Computed values

crystal; space group; case; functional; remark; result
Rb2CuTaSe4; Fddd; W on Ta's site, in the growth that favours it most; r2SCAN+rVV10 with HSE06 band edges; -; energy of defect formation with the Fermi level at the gap centre 0.56 eV
YZn2Sn2; Cmcm; -; DFT-r2SCAN; -; theoretical band-gap energy 0.00 eV
Pb2Zn3(PO4)2(TeO3)2; P2_1/c; -; DFT-r2SCAN; -; "electron density-of-states effective mass 0.51 m_e; Nc at 300 K 9.1e+18 cm⁻³; splitting between the lowest and second-lowest conduction bands 0.54 eV; mh* 2.7 m_e; density-of-states mass md* for holes 3.0 m_e; effective density of states for holes at T = 300 K 1.3e+20 cm⁻³"
Ta2WSe6; C2/m; -; r2SCAN+rVV10; -; average imaginary part of the interband relative permittivity (800–2500 nm) 9.4
BaSr2Hf2O7; I4/mmm; hole transport; r2SCAN with spin–orbit coupling; -; "maximum power factor per unit relaxation time (PF/τ) at 300 K 12 ×10¹⁰ W/(m K² s); maximum power factor per unit relaxation time (PF/τ) at 600 K 28 ×10¹⁰ W/(m K² s); maximum power factor per unit relaxation time (PF/τ) at 900 K 35 ×10¹⁰ W/(m K² s)"
K3Ce2HgS6; C2/m; -; r2SCAN+rVV10; -; average volume per atom 26.7 Å³ per atom
Pb2MgSn3Se6; C2/m; -; DFT-PBEsol; -; compression modulus 52 GPa
Pd2CuGa (100) surface; I4/mmm; -; DFT-PBEsol; -; electron work function 4.66 eV
InGa2; I4/mmm; +1% (001) biaxial strain; DFT-PBEsol; doubtful: the k-mesh, or the interpolation on it, may be too coarse; "E_strain 1.566 meV/atom; mean in-plane stress (negative in compression) 0.843 GPa"
CaAuB; P-6m2; -; N12; without LO-TO splitting; highest Γ-point phonon frequency 381 cm^-1
amorphous nickel-niobium (71 at.% Ni and 29 at.% Nb); -; -; DFT-r2SCAN; "a learned potential made the glass; some cells are partly ordered"; "harmonic specific heat at 100 K 0.213 J g⁻¹ K⁻¹; harmonic specific heat at 150 K 0.279 J g⁻¹ K⁻¹; harmonic specific heat at 200 K 0.311 J g⁻¹ K⁻¹; harmonic specific heat at 250 K 0.328 J g⁻¹ K⁻¹; harmonic specific heat at 300 K 0.338 J g⁻¹ K⁻¹; harmonic specific heat at 400 K 0.349 J g⁻¹ K⁻¹"
BaGe2F6; C2/c; -; DFT-r2SCAN; -; "ratio of bulk modulus to shear modulus 2.16; P-wave velocity VP 3.18 km/s; transverse wave speed cT 1.70 km/s; average sound velocity 1.90 km/s; θ_Debye 217 K; minimum lattice thermal conductivity κ_min 0.54 W/m·K"